Computed values

[r²SCAN+rVV10] Na4Bi3MnSe8 (R-3m): magnitude of the spin contribution to the manganese magnetic moment in the presence of SOC = 4.12 μB, total m_s (with SOC) = 4.01 μB per formula unit
[r²SCAN+U] PbMn2OsO8 (Cmmm): magnitude of the spin contribution to the manganese magnetic moment in the presence of SOC = 3.23 μB, magnitude of the spin contribution to the osmium magnetic moment in the presence of SOC = 0.30 μB
[r²SCAN+rVV10] Cs2Ce2US6 (C2/m): magnitude of the spin contribution to the cerium magnetic moment in the presence of SOC = 0.98 μB, magnitude of the spin contribution to the uranium magnetic moment in the presence of SOC = 1.78 μB, total m_s (with SOC) = 3.87 μB per formula unit
[r²SCAN+rVV10] NiAuGa2Te4 (I-4): magnitude of the spin contribution to the nickel magnetic moment in the presence of SOC = 0.65 μB